* Ca4PAsI2 (P2/m): HSE06 (remark: doubtful) me* 0.43 m0
* In6WO12 (R-3): r²SCAN me* 0.27 m0
* CaSiP2 (P41212): r²SCAN me* 0.40 m0
* In3Al3P5Bi (Cm): PBEsol me* 0.12 m0
* NaMgMn2O4 (P-1): r²SCAN+U me* 3.20 m0
* SrBiCuTe3 (P21/m): r²SCAN+rVV10 me* 0.29 m0
* Au2CrInO4 (C2/m): r²SCAN (remark: not the ground state) me* 0.55 m0
* LiCePO (P4/nmm): r²SCAN me* 17.00 m0
* SrLaCuAlO5 (Pbcm): r²SCAN me* 1.20 m0
* LiRuF4 (P21/c): r²SCAN me* 20.00 m0
* In2Te3 (I41md): HSE06 me* 0.38 m0 [experiment: In2Te3 (α, cubic, F-43m): electron mass = 0.7 m_e]
* LaIn2AlS6 (C2/c): r²SCAN+rVV10 me* 0.78 m0